DFT results

Q: What does MACE-MPA-0 (machine-learned potential) give for Ru2Pt3 (space group R-3m)?
A: The unit cell volume (hexagonal axes) is 225.0 Å³ and the number of formula units Z is 3.

Task: estimate the SevenNet-0 (machine-learned potential) result for Cu2AlBS4 (space group I-4).
Answer: unit cell volume (16 atoms) 262.0 Å³

Task: estimate the PET-OMat-S+D3(BJ) (machine-learned potential) result for HfZr2GeSi2N8 (space group Pm).
Answer: unit cell volume 194.3 Å³, number of formula units Z 1 and volume per atom 13.88 Å³

Task: estimate the DFT-PBEsol result for Hf2ZrGeO8 (space group I-42m).
Answer: unit cell volume 256.9 Å³, number of formula units Z 2 and volume per atom 10.71 Å³